Computed values

Crystal, Space group, Method, Sommerfeld coefficient γ [mJ/(mol K²)]
Cr2MoVN4, P3m1, PBEsol+DMFT, 15.392
Zr4Ti2O3, C2/m, PBEsol+DMFT, 7.569
Cu3Au-type TiZn3, -, PBEsol+DMFT, 10.620
Hf2VNbN4, P3m1, PBEsol+DMFT, 10.552